r²SCAN+rVV10 gives HgC4N2H4Br2 (Imma, #74) a b-axis hole mass m_h,b of 0.39 m_e and an a-axis hole effective mass of 1.8 m_e.